Calculated properties

| compound | space group | functional | result |
|---|---|---|---|
| Cs$_2$TaNiSe$_4$ | C2/c | r2SCAN+rVV10 | magnitude of C$_Q$(Ni) 74.9 MHz; frequency of the uppermost Ni NQR line 37.6 MHz; V$_{zz}$(Ta) -15.2 ×10²¹ V/m²; Ta quadrupolar asymmetry parameter η$_Q$ 0.33; magnitude of C$_Q$(Ta) 1168 MHz; frequency of the uppermost Ta NQR line 247 MHz |
| C$_4$H$_{20}$MnN$_2$O$_{10}$S$_2$ | P$\bar{1}$ | r2SCAN+U+rVV10 | magnitude of C$_Q$(Mn) 6.25 MHz; frequency of the uppermost Mn NQR line 1.66 MHz; V$_{zz}$(S) -21.0 ×10²¹ V/m²; S quadrupolar asymmetry parameter η$_Q$ 0.02; magnitude of C$_Q$(S) 35.3 MHz; frequency of the uppermost S NQR line 17.6 MHz |
| SrInGe | P63/mmc | DFT (r2SCAN) | magnitude of C$_Q$(Ge) 12.8 MHz; frequency of the uppermost Ge NQR line 2.14 MHz |
| ordered LaPd$_2$In$_{0.5}$Ga$_{1.5}$ | P$\bar{4}$m2 | DFT (r2SCAN) | magnitude of C$_Q$(In) 97.5 MHz; frequency of the uppermost In NQR line 16.3 MHz |